Computed values

SrCuSeF (P4/nmm), (100) surface, ending in SrCuSeF over SrCuSeF by DFT-r2SCAN → shift of the outer Sr atoms toward the vacuum, relative to the slab midplane -0.14 Å, shift of the outer Cu atoms toward the vacuum, relative to the slab midplane -0.59 Å, shift of the outer Se atoms toward the vacuum, relative to the slab midplane 0.16 Å, shift of the outer F atoms toward the vacuum, relative to the slab midplane 0.18 Å
Ca2MnRh3As4 (P-4m2, #115) by DFT-r2SCAN → Ca 3d contribution to N(EF) in states per eV per Ca atom 0.30, Mn 3d contribution to N(EF) in states per eV per Mn atom 0.51, Rh 4d contribution to N(EF) in states per eV per Rh atom 0.81, As 4s contribution to N(EF) in states per eV per As atom 0.076, As 4p contribution to N(EF) in states per eV per As atom 0.44
ordered SrSn1.5Ge0.5 (Imm2, #44) by DFT-r2SCAN → unscreened intraband plasma energy 4.71 eV, smallest principal value of unscreened ħω_p 3.66 eV, lowest plasmon frequency 11.49 eV, solar absorptance at zero transmittance 47 %, visible light transmittance of a 10 nm film 29 %, spectral extent of optical hyperbolicity 0.61 eV
ordered Sc0.5In0.5N (Pmma, #51) by DFT-PBEsol → frequency of the lowest Γ-point optical mode (negative values denote imaginary frequencies) 63.73 1/cm
RhIr (C2/m, #12) by DFT-r2SCAN → C46 32.2 GPa
a-O-Zr (33.3 at.% Zr, balance O), Co-on-Zr substitution (Co_Zr), avg. over sites by DFT-r2SCAN (remark: the same calculation in HSE06 failed its lab check; a learned potential made the glass) → E(+/0) - E_VBM 0.38 eV, E(0/-) - E_VBM 0.96 eV, E(-/2-) - E_VBM 1.88 eV, E(2-/3-) - E_VBM 3.83 eV, E(+/-) - E_VBM 0.67 eV
BiMgO(AsO4) (P-1, #2), (1 0 0) slab, outermost layer BiO, subsurface O, from the bulk band edges by DFT-r2SCAN → surface electron affinity (EA) 2.2 eV
3R-WSe2 by r2SCAN+rVV10 and r2SCAN (remark: signs depend on the cell's orientation) → piezoelectric stress constant (e15) 0.03 C/m², piezoelectric stress constant (e22) -0.35 C/m², piezoelectric stress constant (e31) 0.00 C/m², piezoelectric stress constant (e33) 0.08 C/m²
C5H8Cl3MnNO (P21/c, #14) by r2SCAN+rVV10 → largest magnetic moment from the spin density integrated over an atomic sphere 4.23 μB, splitting between spin-up and spin-down bands averaged over the top 1 eV of filled states 0.001 eV, mean spin splitting ⟨ΔEs⟩ of the empty bands (lowest 1 eV) 0.002 eV, ΔE (lowest non-altermagnetic order minus lowest altermagnetic order) 0.0 meV per magnetic atom
Sc2InN3 (I4/mmm), +0.75% biaxial strain in the (001) plane by PET-MAD-S 1.6 (machine-learned potential) → average volume per atom 12 Å³ per atom
La8PdAu2 (C2/m) by DFT-r2SCAN → La 5d contribution to N(EF) in states per eV per La atom 0.84, La 4f contribution to N(EF) in states per eV per La atom 0.11, Pd 4d contribution to N(EF) in states per eV per Pd atom 0.16, Au 5d contribution to N(EF) in states per eV per Au atom 0.059
YPS (Pnma, #62), P-site vacancy (V_P) by DFT-HSE06 → E(+/0) - E_VBM 0.40 eV, E_CBM - E(+/0) 0.50 eV, E(0/-) - E_VBM 0.41 eV, E_CBM - E(0/-) 0.49 eV